Ba1 Ca1 P2 Zn1 in #36, Ca_Zn, defect formation energy minimized over growth conditions / r2SCAN+rVV10 with HSE06 band edges / E_f(q = 0, EF = E_VBM) 0.82 eV